Simulation summary

Within r2SCAN meta-GGA, Ti2RhPd2 (Cmcm) is found to have a CIELAB lightness of 75, an a* (CIELAB colour) of -1, a yellowness (b*) of -4 and a C* value in CIELAB color space of 4.
the Sc-Mg-Rh compound ScMg₂Rh₃ (P-3m1, #164) was studied in r2SCAN meta-GGA, where its CIELAB lightness equals 78, its a* (CIELAB colour) equals 0.00, its yellowness (b*) equals 4 and its C* value in CIELAB color space equals 4.
Within r2SCAN meta-GGA, the La-Mg-Ni compound La₁₂MgNi₆ (Im-3, #204) is found to have a CIELAB lightness of 81, an a* (CIELAB colour) of -1, a yellowness (b*) of 5 and a C* value in CIELAB color space of 5.
Within r2SCAN meta-GGA, the Ba-Ag-Ga compound BaAg₃Ga (Fmm2, #42) is found to have a CIELAB lightness of 83, an a* (CIELAB colour) of -2, a yellowness (b*) of 4 and a C* value in CIELAB color space of 4.